tetragonal AgIn2 [P4/mmm, No. 123] / r2SCAN-L / unit cell volume: 70.83 Å³ / number of formula units Z: 1
trigonal K2BiF6 [P-3m1, No. 164] / r2SCAN meta-GGA / unit cell volume: 147.2 Å³ / number of formula units Z: 1 / volume per atom: 16.35 Å³
rhombohedral Ni5Pd3O12 [R3, No. 146] / r2SCAN+U / unit cell volume (hexagonal axes): 600.6 Å³ / number of formula units Z: 3
K2TlBi3S6 [C2/m] / DFT (PBEsol) (remark: doubtful: it relaxed to a cell whose proportions differ from the given one's by over 8%) / unit cell volume: 634.5 Å³ / number of formula units Z: 2 / volume per atom: 26.44 Å³
tetragonal Ni15AlO16 [P4/mmm, No. 123] / r2SCAN+U / unit cell volume: 292.5 Å³ / number of formula units Z: 1
tetragonal Nb8CuCd [P4mm, No. 99] / r2SCAN meta-GGA / unit cell volume (10 atoms): 176.9 Å³
Cd12Ge17B8O58 [P-4] / DFT-LDA / unit cell volume (Z = 1): 1019 Å³
tetragonal Y10ZnIn [I4/mmm, No. 139] / DFT (PBEsol) / unit cell volume (24 atoms): 689.7 Å³
cubic MgZrAuAg [F-43m, No. 216] / HISS+SOC / unit cell volume (Z = 4): 299.0 Å³
tetragonal TiAg2 [P4/nmm, No. 129] / PET-OMat-S (machine-learned potential) / unit cell volume (Z = 2): 105.6 Å³ / volume per atom: 17.60 Å³
Sr2AsCl [I41/amd] / r2SCAN meta-GGA / unit cell volume: 495.2 Å³ / number of formula units Z: 4 / volume per atom: 30.95 Å³
trigonal Ca2Bi2Se5 [P-3m1, No. 164] / rev-vdW-DF2 / unit cell volume: 250.0 Å³ / number of atoms in the cell: 9 / volume per atom: 27.78 Å³